First-principles data

crystal & space group & theory & result \\
\hline
PtTe/single-layer Bi2Te3 junction & - & r2SCAN+rVV10 & unrelaxed work of separation W_sep 0.306 J/m2; interfacial separation d_int 3.47 Å; contact work function 4.69 eV; change in vacuum level upon adsorption of the 2D material 0.0321 eV \\
CuF2·2H2O & C2/m & r2SCAN+U+rVV10 & total magnetic moment per atom 0.00 μ_B/atom \\
Sr2Cu3Ga & Fmmm & DFT-r2SCAN & 3d-projected electron count per Cu site in the occupied bands 9.8; Cu 3d-band center vs. EF (occupied states) -2.94 eV; 4s-projected electron count per Ga site in the occupied bands 1.6; Ga 4s-band center vs. EF (occupied states) -6.14 eV; 4p-projected electron count per Ga site in the occupied bands 3.0; Ga 4p-band center vs. EF (occupied states) -1.81 eV \\
Y3Pd2Pt & P2_1/m & DFT-r2SCAN & CIELAB lightness L* 75; a* 2; yellowness (b*) 3; C*ab 4 \\